DFT results

crystal  symmetry  case  theory  remark  result
GaTi3C  Cmcm, No. 63  -  r²SCAN  -  density 5.33 g/cm³; energy above competing phases -41 meV/atom; cohesive energy 5.66 eV/atom; states at Fermi level 0.63 per eV per atom
(1 0 0)-oriented Cu3AsF12 surface  Im-3m, No. 229  terminated by 2 F over F and, on the other side, terminated by F over Cu3AsF8  r²SCAN  The work function lies outside the usual range, so it may be wrong  mean tensile surface stress averaged over directions 1.4 N/m
ZnCo3Zr3  Cmcm, No. 63  -  r²SCAN  -  interband ε2 (0.5 eV) 71; interband ε2 (0.75 eV) 56; interband ε2 (1 eV) 44; interband ε2 (1.25 eV) 36; interband ε2 (1.5 eV) 33; interband ε2 (2 eV) 26
WTl6O12  R-3, No. 148  -  r²SCAN  -  mean Bader charge (Tl) 1.67 e; mean Bader charge (W) 3.15 e; mean Bader charge (O) -1.10 e
AlCoIrTa  R3m, No. 160  -  r²SCAN  -  formation energy -0.72 eV/atom
(1 0 0)-oriented Ag2TeSe3 surface  Cc, No. 9  terminated by Te0.5Se0.5 (out of Ag2TeSe3) over Ag2TeSe3  r2SCAN+rVV10  -  work function 5.01 eV
Zr2Lu2S7  Fd-3m, No. 227  -  SevenNet-l3i5 (machine-learned potential)  -  shear modulus (Hill average) 26.78 GPa; Young's modulus (Hill average) 72.36 GPa; elastic constant C11 136.7 GPa; elastic constant C12 53.11 GPa; elastic constant C44 19.72 GPa; Poisson's ratio (Hill average) 0.351
Al2PdFe2B2  Cmmm, No. 65  -  r²SCAN  metallic, and in good metals electrons carry most of the heat  bulk over shear modulus 1.81; longitudinal sound speed 7.25 km/s; transverse sound speed 4.09 km/s; mean sound speed 4.55 km/s; Debye temperature 617 K; minimum lattice thermal conductivity 1.8 W/(m K)
Sr2CuB2O6  C2/m, No. 12  for T = 600 K  r²SCAN  -  median free path (heat carriers) 2.9 nm; median speed (heat carriers) 2.7 km/s; median lifetime (heat carriers) 1.1 ps
Sn2PdNiZr2  Pm, No. 6  -  r2SCAN shifted to the HSE06 gap  -  refractive index at 589 nm (perpendicular to the ab plane) 4.52; refractive index at 589 nm (along a) 4.69; refractive index at 589 nm (along b) 4.74
TlGa2UBr8  P2/m  -  r2SCAN+rVV10  -  electron density of states mass 6.7 m_e; effective density of conduction states at 300 K 4.4e+20 per cm³; distance to the next conduction band of its spin 0.08 eV; hole mass 1.3 m_e; hole density of states mass 1.1 m_e; effective density of valence states at 300 K 3e+19 per cm³
La4Ge2I3  P-3m1  -  rev-vdW-DF2  -  density 5.70 g/cm³; energy above competing phases 7 meV/atom; states at Fermi level 0.37 per eV per atom